Simulation summary

Sr6AgIn3 [P21/m] was studied in r2SCAN, where its Sr-4d N(EF) per eV per Sr atom equals 0.36, its Ag-4d N(EF) per eV per Ag atom equals 0.024, its In-5s N(EF) per eV per In atom equals 0.030 and its In-5p N(EF) per eV per In atom equals 0.25.

Within r2SCAN, CrAmS3 [Pnma] is found to have a Cr-3d N(EF) per eV per Cr atom of 0.25, an Am-6d N(EF) per eV per Am atom of 0.12, an Am-5f N(EF) per eV per Am atom of 2.53 and a S-3p N(EF) per eV per S atom of 0.30.

Within r2SCAN, Rh2SnSb [Pmc2_1] is found to have a Rh-4d N(EF) per eV per Rh atom of 0.18, a Sn-5s N(EF) per eV per Sn atom of 0.023, a Sn-5p N(EF) per eV per Sn atom of 0.11, a Sb-5s N(EF) per eV per Sb atom of 0.023 and a Sb-5p N(EF) per eV per Sb atom of 0.14.

La2PdCu3Sb4 [P-4m2] was studied in r2SCAN, where its La-5d N(EF) per eV per La atom equals 0.18, its La-4f N(EF) per eV per La atom equals 0.085, its Pd-4d N(EF) per eV per Pd atom equals 0.12, its Cu-3d N(EF) per eV per Cu atom equals 0.065, its Sb-5s N(EF) per eV per Sb atom equals 0.025 and its Sb-5p N(EF) per eV per Sb atom equals 0.24.

Within r2SCAN, HoRuGe [Pnma] is found to have a Ho-5d N(EF) per eV per Ho atom of 0.70, a Ru-4d N(EF) per eV per Ru atom of 0.90, a Ge-4s N(EF) per eV per Ge atom of 0.024 and a Ge-4p N(EF) per eV per Ge atom of 0.49.

Ba3Au2Ge2 [Immm] was studied in r2SCAN, where its Ba-5d N(EF) per eV per Ba atom equals 0.55, its Au-5d N(EF) per eV per Au atom equals 0.036, its Ge-4s N(EF) per eV per Ge atom equals 0.019 and its Ge-4p N(EF) per eV per Ge atom equals 0.60.

AuCu3-type YbSn3 was studied in r2SCAN, where its Yb-5d N(EF) per eV per Yb atom equals 0.20, its Yb-4f N(EF) per eV per Yb atom equals 0.29, its Sn-5s N(EF) per eV per Sn atom equals 0.024 and its Sn-5p N(EF) per eV per Sn atom equals 0.19.

Within r2SCAN+rVV10, Fr2CuO2 [I4/mmm] is found to have a Cu-3d N(EF) per eV per Cu atom of 1.15 and an O-2p N(EF) per eV per O atom of 1.00.

Within r2SCAN, LaC [C2/m] is found to have a La-5d N(EF) per eV per La atom of 0.50, a La-4f N(EF) per eV per La atom of 0.097 and a C-2p N(EF) per eV per C atom of 0.20.

Y3Ni3Ir [Cmcm] was studied in r2SCAN, where its Y-4d N(EF) per eV per Y atom equals 0.63, its Ni-3d N(EF) per eV per Ni atom equals 0.42 and its Ir-5d N(EF) per eV per Ir atom equals 0.51.

Within r2SCAN, TiNbSi [P-62m] is found to have a Ti-3d N(EF) per eV per Ti atom of 1.04, a Nb-4d N(EF) per eV per Nb atom of 0.57 and a Si-3p N(EF) per eV per Si atom of 0.076.

Cs3Ag2AcF9 [P-3m1] was studied in r2SCAN, where its Ag-4d N(EF) per eV per Ag atom equals 1.03, its Ac-6d N(EF) per eV per Ac atom equals 0.016, its Ac-5f N(EF) per eV per Ac atom equals 0.009 and its F-2p N(EF) per eV per F atom equals 0.13.

Within r2SCAN+U, SrNi2Fe2O7 [I4/mmm] is found to have a Sr-4d N(EF) per eV per Sr atom of 0.016, a Ni-3d N(EF) per eV per Ni atom of 0.18, a Fe-3d N(EF) per eV per Fe atom of 0.14 and an O-2p N(EF) per eV per O atom of 0.22.

PbPd2O4 [I41/a] was studied in r2SCAN, where its Pb-6s N(EF) per eV per Pb atom equals 0.22, its Pb-6p N(EF) per eV per Pb atom equals 0.020, its Pd-4d N(EF) per eV per Pd atom equals 0.87 and its O-2p N(EF) per eV per O atom equals 0.24.

ZrAu2Zn2 [Cmcm] was studied in r2SCAN, where its Zr-4d N(EF) per eV per Zr atom equals 0.84, its Au-5d N(EF) per eV per Au atom equals 0.076 and its Zn-3d N(EF) per eV per Zn atom equals 0.006.

Within r2SCAN, La3Mg2Zn [P4/mmm] is found to have a La-5d N(EF) per eV per La atom of 1.46, a La-4f N(EF) per eV per La atom of 0.12 and a Zn-3d N(EF) per eV per Zn atom of 0.019.

Cu2GaTe3 [Cc] was studied in r2SCAN+rVV10, where its Cu-3d N(EF) per eV per Cu atom equals 0.33, its Ga-4s N(EF) per eV per Ga atom equals 0.013, its Ga-4p N(EF) per eV per Ga atom equals 0.059, its Te-5s N(EF) per eV per Te atom equals 0.010 and its Te-5p N(EF) per eV per Te atom equals 0.51.

Within r2SCAN, SrPtGe [I4_1md] is found to have a Sr-4d N(EF) per eV per Sr atom of 0.26, a Pt-5d N(EF) per eV per Pt atom of 0.28, a Ge-4s N(EF) per eV per Ge atom of 0.023 and a Ge-4p N(EF) per eV per Ge atom of 0.48.

Within r2SCAN, La2Cu4AlGe3 [P-4m2] is found to have a La-5d N(EF) per eV per La atom of 0.56, a La-4f N(EF) per eV per La atom of 0.086, a Cu-3d N(EF) per eV per Cu atom of 0.14, an Al-3p N(EF) per eV per Al atom of 0.33, a Ge-4s N(EF) per eV per Ge atom of 0.026 and a Ge-4p N(EF) per eV per Ge atom of 0.37.

Y5BiSb4 [Immm] was studied in r2SCAN+rVV10, where its Y-4d N(EF) per eV per Y atom equals 0.13, its Bi-6s N(EF) per eV per Bi atom equals 0.00, its Bi-6p N(EF) per eV per Bi atom equals 0.098, its Sb-5s N(EF) per eV per Sb atom equals 0.00 and its Sb-5p N(EF) per eV per Sb atom equals 0.080.

Within r2SCAN, Sr2NiGe3 [Fmmm] is found to have a Sr-4d N(EF) per eV per Sr atom of 0.32, a Ni-3d N(EF) per eV per Ni atom of 0.69, a Ge-4s N(EF) per eV per Ge atom of 0.011 and a Ge-4p N(EF) per eV per Ge atom of 0.35.

Within r2SCAN, Mg2Ni2RhZn5 [P4/mbm] is found to have a Ni-3d N(EF) per eV per Ni atom of 0.46, a Rh-4d N(EF) per eV per Rh atom of 0.52 and a Zn-3d N(EF) per eV per Zn atom of 0.007.

Within r2SCAN+rVV10, KNaIrBr6 [P312] is found to have an Ir-5d N(EF) per eV per Ir atom of 2.28 and a Br-4p N(EF) per eV per Br atom of 0.37.

Within r2SCAN, Cr2FeNi9 [P4/mmm] is found to have a Cr-3d N(EF) per eV per Cr atom of 1.61, a Fe-3d N(EF) per eV per Fe atom of 0.17 and a Ni-3d N(EF) per eV per Ni atom of 0.81.

Within r2SCAN+U, MnGaRuO6 [P4_2nm] is found to have a Mn-3d N(EF) per eV per Mn atom of 0.050, a Ga-4s N(EF) per eV per Ga atom of 0.002, a Ga-4p N(EF) per eV per Ga atom of 0.001, a Ru-4d N(EF) per eV per Ru atom of 0.25 and an O-2p N(EF) per eV per O atom of 0.066.

Within r2SCAN, LaCuAl3 [I-4m2] is found to have a La-5d N(EF) per eV per La atom of 0.56, a La-4f N(EF) per eV per La atom of 0.054, a Cu-3d N(EF) per eV per Cu atom of 0.076 and an Al-3p N(EF) per eV per Al atom of 0.20.

Ni2N [P4/mmm] was studied in r2SCAN, where its Ni-3d N(EF) per eV per Ni atom equals 0.71 and its N-2p N(EF) per eV per N atom equals 0.47.

Ag2ZnIn2 [C2/c] was studied in r2SCAN, where its Ag-4d N(EF) per eV per Ag atom equals 0.052, its Zn-3d N(EF) per eV per Zn atom equals 0.006, its In-5s N(EF) per eV per In atom equals 0.15 and its In-5p N(EF) per eV per In atom equals 0.35.

Within r2SCAN, La4CoZn3 [P4/mmm] is found to have a La-5d N(EF) per eV per La atom of 1.11, a La-4f N(EF) per eV per La atom of 0.11, a Co-3d N(EF) per eV per Co atom of 0.26 and a Zn-3d N(EF) per eV per Zn atom of 0.018.

Ti3Nb3GeSi2 [P-62m] was studied in r2SCAN, where its Ti-3d N(EF) per eV per Ti atom equals 1.06, its Nb-4d N(EF) per eV per Nb atom equals 0.58, its Ge-4s N(EF) per eV per Ge atom equals 0.014, its Ge-4p N(EF) per eV per Ge atom equals 0.11 and its Si-3p N(EF) per eV per Si atom equals 0.072.

VNi2Pd [I4/mmm] was studied in r2SCAN, where its V-3d N(EF) per eV per V atom equals 1.26, its Ni-3d N(EF) per eV per Ni atom equals 0.46 and its Pd-4d N(EF) per eV per Pd atom equals 0.25.

Within r2SCAN+U, Na3Mn4F12 [Im-3] is found to have a Mn-3d N(EF) per eV per Mn atom of 0.53 and a F-2p N(EF) per eV per F atom of 0.10.